First-principles data

Task: estimate the DFT (r2SCAN) result for Pd₂Ag₄Au₃ [C2/m].
Answer: L* 81, CIELAB a* 2, CIE 1976 b* coordinate 5 and metric chroma C*ab 6

Task: estimate the DFT (r2SCAN) result for MnZrSe3 [C2/m].
Answer: mean Bader effective charge QB of Mn 1.21 e, mean Bader effective charge QB of Zr 2.05 e and mean Bader effective charge QB of Se -1.09 e

Q: What does DFT (r2SCAN) give for TiNbPdZn [P4mm]?
A: The density ρ is 8.21 g cm⁻³.

Q: What does hybrid DFT (HSE06) give for a Cl-on-Se substitution in Cu₂InBSe₄ [I-4] (sublattice concentration 1/20)?
A: The theoretical widest gap in the density of states around EF is 1.045 eV and the theoretical E_gap (HOMO-LUMO) is 0.000 eV.